{"compound": "O3-NaCoO2", "space_group": "R-3m, #166", "method": "DFT (PBEsol)", "elastic constant C44 [GPa]": 76.93, "Poisson's ratio (Hill average)": 0.246, "longitudinal speed of sound in a polycrystal [km/s]": 7.401, "transverse speed of sound in a polycrystal [km/s]": 4.296, "elastic Debye temperature [K]": 675.0}
{"compound": "orthorhombic Zr3WRu2Si3", "space_group": "Amm2, #38", "system": "+3% biaxial (001) strain at constant perpendicular cell length", "method": "DFT (PBE)", "density of states within about 0.2 eV of the Fermi level [states/eV per atom]": 0.431, "energy relative to the unstrained cell [meV/atom]": 36.84, "mean in-plane stress, positive in tension [GPa]": 11.17}
{"compound": "cubic K2Ge2O3", "space_group": "I213, #199", "method": "G0W0 from r²SCAN", "theoretical excess of the least direct gap over the band gap by G0W0, before the exciton [eV]": 0.05}
{"compound": "GeIr2Se3", "space_group": "P21", "method": "r²SCAN+rVV10", "theoretical band gap [eV]": 0.0}
{"compound": "tetragonal Zr3Fe8In", "space_group": "P-4m2, #115", "method": "DFT (r2SCAN)", "formation energy [eV per atom]": -0.2}
{"compound": "solid solution of 10 mol% WS2 in MoS2, Nb-doped at a level of 10^18.5 cm⁻³, grown under hydrogen (10^−2 bar, 800 °C, anion share 1) and thermally annealed at 500 °C", "method": "r²SCAN", "remark": "hydrogen from H2 or its compound with the anion, whichever gives it the lower chemical potential", "log10 of the holes per cm³": 18.02, "acceptor level [eV]": 0.0992, "supersaturation [eV]": -0.889}
{"compound": "monoclinic Ga2AlSb3", "space_group": "Cm, #8", "method": "DFT (PBEsol)", "formation energy [eV per atom]": -0.1}
{"compound": "trigonal LiNb2S4", "space_group": "P-3m1, #164", "method": "DFT (r2SCAN)", "volume [Å³ per atom]": 18}
{"compound": "monoclinic Y2PoO2", "space_group": "C2/c, #15", "method": "hybrid DFT (HSE06)", "theoretical band gap [eV]": 1.7}
{"compound": "orthorhombic BN", "space_group": "Fmm2, #42", "system": "two-dimensional crystal, 4-layer", "experimental value": "BN (hexagonal, P63/mmc): band gap = 5.9 eV (monolayer, 298 K, approximate value)", "method": "DFT (PBE)", "theoretical band gap [eV]": 3.7}
{"compound": "HgZn2SSe2", "space_group": "I-4m2", "method": "DFT (PBE)", "hole mass (harmonic mean over directions) [m_e]": 0.126, "shear modulus (Hill average) [GPa]": 22.51, "Young's modulus (Hill average) [GPa]": 59.48, "elastic constant C11 [GPa]": 90.83, "elastic constant C12 [GPa]": 27.71}
{"compound": "CdI2-type MgI2", "space_group": "P-3m1", "method": "PBEsol+D3", "bulk modulus [GPa]": 22}
{"compound": "FePtNi6", "space_group": "Fm-3m", "system": "Au substituting for Pt, 1 in 4", "method": "DFT (PBEsol)", "density of states within about 0.4 eV of the Fermi level [states/eV per atom]": 1.180, "spin polarisation near the Fermi level [%]": -54.73, "largest spin moment on one atom [μB]": 2.953}
{"compound": "zincblende SiGe", "space_group": "F-43m, #216", "system": "(110) facet, slab thickness 3.9 Å, H-passivated", "method": "hybrid DFT (HSE06)", "theoretical smallest direct gap [eV]": 2.916}
{"compound": "rhombohedral CoFe2CrO6", "space_group": "R3, #146", "method": "r²SCAN+U", "lead of parallel spins over the best other order [meV per magnetic atom]": -96}
{"compound": "orthorhombic CoFeO3", "space_group": "Pna21, #33", "method": "DFT (r2SCAN)", "net magnetic moment [μB per atom]": 0.0}
{"compound": "cubic MgZn", "space_group": "Pm-3m, #221", "method": "DFT (r2SCAN)", "density [g/cm³]": 4.29, "energy above competing phases [meV/atom]": 55, "cohesive energy [eV/atom]": 1.66, "states at Fermi level [per eV per atom]": 0.29}
{"compound": "trigonal SmHfN2Cl", "space_group": "P3m1, #156", "method": "DFT (r2SCAN)", "volume [Å³ per atom]": 18}
{"compound": "tetragonal Be10P2Se7", "space_group": "P42/nmc, #137", "method": "r²SCAN+rVV10", "volume [Å³ per atom]": 16}
{"compound": "cubic NaBrO3", "space_group": "P213, #198", "method": "DFT (r2SCAN)", "hole self-trapping energy [eV]": 0.72, "depth of the self-trapped hole's level [eV]": 2.30}
{"compound": "trigonal (H3O)2LiAlF6", "space_group": "P-3m1, #164", "method": "r²SCAN+rVV10", "volume [Å³ per atom]": 12}
{"compound": "wurtzite InN", "space_group": "P63mc", "system": "-1.2% biaxial strain in the (0001) plane", "experimental value": "unstrained InN (P63mc): Debye temperature = 660 K (298 K)", "method": "DFT (PBEsol)", "elastic Debye temperature [K]": 371.9}
{"compound": "B2 LuAu", "experimental value": "a = 3.495 Å (CsCl type, 298 K)", "method": "DFT (PBEsol)", "lattice constant a [Å]": 3.477, "density [g/cm³]": 14.70, "mean distance to the nearest neighbour [Å]": 3.011}
{"compound": "Sb2S3", "space_group": "I-43d", "experimental value": "Sb2S3 (amorphous): formation enthalpy = -147.3 kJ/mol (298 K, orange)", "method": "DFT (r2SCAN)", "formation energy [eV per atom]": -0.2}